Computed values

Li2Hf2IrPtAlSn (No. 160) by r2SCAN → net magnetic moment 0.00 μB per formula unit
zinc carbodiimide (No. 119) by rev-vdW-DF2 → net magnetic moment 0.00 μB per formula unit